Compound, Symmetry, Functional, Result
B1 SrO, -, optB88-vdW, unit-cell volume 138.8 Å³; number of atoms in the cell 8
ordered In0.2Ga0.2Al0.6N, Imm2, DFT (PBEsol), cell volume 230.9 Å³; number of atoms in the cell 20
NbVCu2Ge4 (niobium vanadium copper germanide), P4mm, DFT (r2SCAN), unit cell volume (Z = 1) 116.3 Å³; volume per atom 14.54 Å³
Ti4MnSe8, R-3m, PET-OMat-S (machine-learned potential), unit cell volume (hexagonal axes) 855.7 Å³; number of atoms in the cell 39; volume per atom 21.94 Å³
Li3LaBi2 intermetallic, P-3m1, DFT (r2SCAN), volume of the conventional unit cell (6 atoms) 147.7 Å³
Li2CuW2O8 (lithium copper tungsten oxide), P-1, DFT (PBE), conventional cell volume (Z = 1) 146.3 Å³; volume per atom 11.26 Å³
HfW2O8 (hafnium tungsten oxide), C2/c, r²SCANh, conventional cell volume 559.7 Å³; number of atoms in the cell 44
NaPdNi2Sb2, Cmmm, DFT (PBE), volume of the conventional unit cell (12 atoms) 229.9 Å³